Calculated properties

With DFT (LDA), we obtain for CsGaSe$_{2}$ [No. 15] a unit cell volume of 495.6 Å³ and a number of atoms in the cell of 16.

With DFT (r2SCAN), we obtain for Ca2Pd [Pnma] a unit cell volume (12 atoms) of 325.4 Å³.

With DFT (r2SCAN), we obtain for MgNiAl$_{5}$ [No. 99] a unit cell volume of 113.0 Å³ and a number of formula units Z of 1.

Calculations on AsGaSe2Te [R3m] with PBE+D3(BJ) yield a unit-cell volume (hexagonal axes, 15 atoms) of 349.2 Å³.

With MACE-MPA-0 (machine-learned potential), we obtain for La$_{2}$Pd$_{4}$Si$_{4}$ON [No. 123] a conventional cell volume of 195.4 Å³ and a number of formula units Z of 1.

Calculations on Pb$_{4}$STe$_{3}$ [No. 12] with GFN1-xTB (tight binding) yield a volume of the conventional unit cell of 450.5 Å³ and a number of formula units Z of 2.

With MACE-MPA-0 (machine-learned potential), we obtain for V$_{3}$Cr [No. 71] a volume of the conventional unit cell of 102.7 Å³ and a number of atoms in the cell of 8.

With DFT (r2SCAN), we obtain for AuNiTe$_{2}$ [No. 166] a cell volume (hexagonal axes, Z = 3) of 254.8 Å³.

Calculations on MgCo$_{2}$AsP [No. 8] with DFT (r2SCAN) yield a unit cell volume (Z = 6) of 413.8 Å³.

Calculations on Mo$_{2}$SeS$_{3}$ [No. 6] with DFT (LDA) yield a unit cell volume of 105.1 Å³, a number of formula units Z of 1 and a volume per atom of 17.52 Å³.

Calculations on CuScS2 [P3m1] with DFT (r2SCAN) yield a unit cell volume of 72.40 Å³, a number of formula units Z of 1 and a volume per atom of 18.10 Å³.

Calculations on LuHgIn [No. 186] with DFT (r2SCAN) yield a volume of the unit cell (Z = 2) of 143.1 Å³.

Calculations on Rb3Ag3Bi2 [P-6m2] with DFT-PBE yield a unit cell volume (Z = 1) of 302.5 Å³ and a volume per atom of 37.81 Å³.

Calculations on thallium oxychloride (TlOCl) [No. 59] with HSE06+D3 yield a conventional cell volume (Z = 2) of 121.6 Å³.

Calculations on B$_{3}$As$_{2}$Sb [No. 9] with DFT-PBE yield a cell volume V of 368.4 Å³, a number of formula units Z of 4 and a volume per atom of 15.35 Å³.

With r2SCAN+rVV10+SOC, we obtain for Pb2P2Te5 [P-3m1] a unit cell volume of 261.9 Å³ and a number of atoms in the cell of 9.